HSE06 gives IrPd5As (iridium palladium arsenide) (P4/mmm, No. 123) a density of states within about 0.2 eV of the Fermi energy of 0.410 states/eV per atom, a spin polarization near the Fermi level of -2.12 % and a highest spin moment of any atom of 1.360 μ_B.
r2SCAN predicts that ScTiSnN (P-3m1) has a density of states within about 0.2 eV of the Fermi energy of 0.470 states/eV per atom, a Hill shear modulus of 85.07 GPa, a Young's modulus (Voigt–Reuss–Hill average) of 209.8 GPa, an elastic modulus C11 of 244.1 GPa, an elastic modulus C12 of 81.27 GPa and an elastic modulus C13 of 67.14 GPa.